Calculations on orthorhombic MnSnSb2O8 (space group Cmmm) (T = 600 K) with r2SCAN+U yield a median free path (heat carriers) of 30 nm, a median speed (heat carriers) of 3.7 km/s and a median lifetime (heat carriers) of 8.1 ps.

Calculations on triclinic C16H14BrCuN2O (space group P-1) with r2SCAN+rVV10 yield an energy above hull of 196 meV/atom, a cohesive energy of 5.06 eV/atom and a density of 1.86 g/cm³.